Computed values

LDA predicts that KZn4(BO3)3 [#13] has a cell volume of 411.4 Å³ and a number of formula units Z of 2.

r²SCAN gives diamond-cubic germanium [#227] a cell volume of 183.2 Å³ and a number of atoms in the cell of 8.